First-principles data

Within r²SCAN+rVV10, Tl2TiBr5Cl (I4mm) is found to have an energy above the convex hull of 5 meV/atom, a cohesive energy per atom of 3.32 eV atom⁻¹, a crystallographic density D_x of 5.67 g/cm3 and a ΔH_f (incl. SOC) of -1.243 eV atom⁻¹. Pu2RbBr5 (I4/mcm) was studied in r²SCAN+U, where its energy above the convex hull equals 0.0 meV/atom and its crystallographic density D_x equals 6.22 g/cm3.